{"compound": "monoclinic Li₂W(PO₄)₂", "space_group": "P2₁/c", "method": "r2SCAN+U", "P-site Vzz [×10²¹ V/m²]": -3.04, "asymmetry parameter of the electric field gradient at P": 0.07}